Simulation summary

| Compound | Symmetry | Method | Total magnetic moment per atom [μB per atom] |
|---|---|---|---|
| KOsF6 | R-3 | r²SCAN | 0.00 |